HSE06 hybrid DFT run on Ti2Sn3O10 (Cmm2) finished: conventional cell volume (60 atoms) = 679.8 Å³, volume per atom = 11.33 Å³
HSE06 hybrid DFT run on K2CaSiS4 (Pc) finished: conventional cell volume = 434.4 Å³, number of atoms in the cell = 16
vdW-DF2 run on HfMoS4 (P-6m2) finished: conventional cell volume (Z = 1) = 131.2 Å³, volume per atom = 21.86 Å³
MACE-MPA-0 (machine-learned potential) run on Hf2PbSi (Pmn21) finished: conventional cell volume = 166.6 Å³, number of atoms in the cell = 8, volume per atom = 20.83 Å³